Simulation summary

At the r2SCAN+rVV10 level, Sn₂Pb₂SeTe₃ in P3m1, trigonal shows a conventional cell volume of 319.2 Å³ and a number of atoms in the cell of 8.
At the DFT-r2SCAN level, V4SiC2 in Cmcm shows a conventional cell volume of 303.8 Å³ and a number of atoms in the cell of 28.
According to DFT-PBEsol, AlLaPtAu in R3m, rhombohedral has a conventional cell volume (hexagonal axes, 12 atoms) of 253.9 Å³.
According to DFT-PBEsol, Hf₂V₂CN₂ in Imm2, orthorhombic has a conventional cell volume of 161.2 Å³, a number of atoms in the cell of 14 and a volume per atom of 11.52 Å³.
According to DFT-PBEsol, In₄Al₂N₅Sb in Cm, monoclinic has a conventional cell volume (24 atoms) of 400.2 Å³ and a volume per atom of 16.67 Å³.
At the DFT-PBE level, LaAg in Pm3̄m, cubic shows a conventional cell volume of 56.18 Å³ and a number of formula units Z of 1.
According to PET-OMAD-S (machine-learned potential), W2Mo4RuRh in Pmmm has a conventional cell volume of 120.4 Å³ and a number of formula units Z of 1.
At the DFT-r2SCAN level, fcc cobalt shows a conventional cell volume of 43.70 Å³ and a number of atoms in the cell of 4.
According to DFT-r2SCAN, MgNi₂AsP in Fmm2, orthorhombic has a conventional cell volume (20 atoms) of 284.2 Å³.
According to MACE-MPA-0+D3(BJ) (machine-learned potential), wurtzite CdSe in P63mc has a conventional cell volume (Z = 2) of 115.9 Å³ and a volume per atom of 28.96 Å³.
At the r2SCAN+rVV10 level, PtTe₈ in R3̄, rhombohedral shows a conventional cell volume (hexagonal axes, 27 atoms) of 780.3 Å³.
According to PET-OMAD-S (machine-learned potential), Ca3SnSe4 in Cmmm has a conventional cell volume of 412.8 Å³ and a number of atoms in the cell of 16.
According to DFT-r2SCAN, Mn3Rh2Ir2 in I4/mmm has a conventional cell volume (Z = 2) of 190.3 Å³.
At the DFT-r2SCAN level, Fe₄Co₃Al in Im3̄m, cubic shows a conventional cell volume (16 atoms) of 188.6 Å³ and a volume per atom of 11.79 Å³.
At the DFT-r2SCAN level, 413 MAX phase AlTi₄N₃ shows a conventional cell volume (Z = 2) of 179.8 Å³.
According to DFT-r2SCAN, FeRh6Pt in P4/mmm has a conventional cell volume (8 atoms) of 110.3 Å³.